Simulation summary

According to DFT (r2SCAN), interstitial B in Sr4Bi6O19 in No. 197 (remark: may include the filling of a band) has a binding energy of one added B atom of 4.77 eV.